Calculated properties

When SbSe2 in P63/mmc is calculated with PET-MAD-S 1.6 (machine-learned potential) (remark: doubtful: it includes the strain energy of another functional's geometry), the relative energy vs. the C2/m polymorph is 263.9 meV atom⁻¹.